## CaCd3O4 in Pm-3m
r²SCAN results
energy above hull: 1 meV/atom
cohesive energy: 3.84 eV/atom
density: 6.95 g/cm³

## KGaBr6 in P1
r²SCAN+rVV10 results
energy above hull: 28 meV/atom
cohesive energy: 2.59 eV/atom
density: 3.64 g/cm³

## AmCl5 in P-1
r²SCAN+rVV10 results
energy above hull: 70 meV/atom
cohesive energy: 3.13 eV/atom
density: 4.36 g/cm³
formation energy with spin-orbit coupling: -1.613 eV/atom

## BaMgBiI in R-3m
r²SCAN+rVV10 results
energy above hull: 46 meV/atom
cohesive energy: 3.25 eV/atom
density: 5.19 g/cm³
formation energy with spin-orbit coupling: -1.213 eV/atom

## Rb4Cd3Br10 in I4/mmm
r²SCAN+rVV10 results
energy above hull: 37 meV/atom
cohesive energy: 2.79 eV/atom
density: 4.29 g/cm³

## W2OF8 in P2/c
r²SCAN+U+rVV10 results
energy above hull: 55 meV/atom
density: 5.94 g/cm³

## Na4Mg3H10 in I4/mmm
r²SCAN results
energy above hull: 17 meV/atom
cohesive energy: 2.21 eV/atom
density: 1.47 g/cm³

## NaCu6InO8 in Pm-3
r²SCAN results
energy above hull: 58 meV/atom
cohesive energy: 4.09 eV/atom
density: 6.46 g/cm³